crystal  method  result
LaFeO$_3$ (100) (Pnma)/Ge (110) (Fd$\bar{3}$m) heterojunction  r2SCAN+rVV10 with HSE06 band edges  hole barrier from LaFeO$_3$ into Ge -2.85 eV; electron barrier from Ge into LaFeO$_3$ 0.132 eV
AlInN$_2$ (010) (Pmc2$_1$) [wurtzite (10-10)]/Cu$_2$CdSiSe$_4$ (110) (Pmn2$_1$) heterojunction  r2SCAN+rVV10 with HSE06 band edges  hole barrier from AlInN$_2$ into Cu$_2$CdSiSe$_4$ -0.534 eV; electron barrier from Cu$_2$CdSiSe$_4$ into AlInN$_2$ 0.407 eV
CuAlTe$_2$ (110) (I$\bar{4}$2d)/InAs (110) (F$\bar{4}$3m) heterojunction  HSE06 hybrid DFT  hole barrier from CuAlTe$_2$ into InAs 0.06 eV
ScN (100) (Fm$\bar{3}$m)/Cu$_2$HgSiS$_4$ (110) (Pmn2$_1$) heterojunction  r2SCAN+rVV10 with HSE06 band edges  hole barrier from ScN into Cu$_2$HgSiS$_4$ 0.26 eV; electron barrier from Cu$_2$HgSiS$_4$ into ScN -0.45 eV